DFT results

Calculations on tetragonal Ir2NbAl in P4/mmm, #123 with Ziman's formula (on r²SCAN's electron-phonon coupling, with PBEsol's spin-orbit correction) yield a relative increase in electron-phonon resistivity with temperature at 300 K in r²SCAN (spin-orbit correction included, if any) of 0.355 % per K.
With Ziman's formula (on r²SCAN's electron-phonon coupling, with PBEsol's spin-orbit correction), we obtain for hexagonal Sc2AsTe in P63/mmc, #194 (spin-orbit: if heavy) a relative increase in electron-phonon resistivity with temperature at 300 K in r²SCAN (spin-orbit correction included, if any) of 0.375 % per K.
With Ziman's formula (on r²SCAN's electron-phonon coupling, with PBEsol's spin-orbit correction), we obtain for Ta4C3 in R3m a relative increase in electron-phonon resistivity with temperature at 300 K in r²SCAN (spin-orbit correction included, if any) of 0.421 % per K.
Calculations on RhSn in P213 with Ziman's formula (on r²SCAN's electron-phonon coupling, with PBEsol's spin-orbit correction) yield a relative increase in electron-phonon resistivity with temperature at 300 K in r²SCAN (spin-orbit correction included, if any) of 0.355 % per K.
Calculations on rhombohedral ReB2 in R-3m, #166 (spin-orbit: if heavy) with Ziman's formula (on r²SCAN's electron-phonon coupling, with PBEsol's spin-orbit correction) yield a relative increase in electron-phonon resistivity with temperature at 300 K in r²SCAN (spin-orbit correction included, if any) of 0.393 % per K.
With Ziman's formula (on r²SCAN's electron-phonon coupling, with PBEsol's spin-orbit correction), we obtain for tetragonal RaNb7O9 in P4/mmm, #123 a relative increase in electron-phonon resistivity with temperature at 300 K in r²SCAN (spin-orbit correction included, if any) of 0.412 % per K.
Calculations on orthorhombic Lu3HfAs4 in Cmmm, #65 with Ziman's formula (on r²SCAN's electron-phonon coupling, with PBEsol's spin-orbit correction) yield a relative increase in electron-phonon resistivity with temperature at 300 K in r²SCAN (spin-orbit correction included, if any) of 0.357 % per K.
Calculations on LuHf7Os8 in Pm-3m (spin-orbit: if heavy) with Ziman's formula (on r²SCAN's electron-phonon coupling, with PBEsol's spin-orbit correction) yield a relative increase in electron-phonon resistivity with temperature at 300 K in r²SCAN (spin-orbit correction included, if any) of 0.357 % per K.
Calculations on rhombohedral HfTi4InGaC3 in R3m, #160 (spin-orbit: if heavy) with Ziman's formula (on r²SCAN's electron-phonon coupling, with PBEsol's spin-orbit correction) yield a relative increase in electron-phonon resistivity with temperature at 300 K in r²SCAN (spin-orbit correction included, if any) of 0.419 % per K.